Computed values

Q: What does DFT-r2SCAN give for FePd6Bi in No. 225?
A: The density of states at the Fermi level is 0.18 per eV per atom.

Q: What does DFT-HSE06 give for NaGaSnO4 in I-4?
A: The computed minimum direct band gap is 4.162 eV.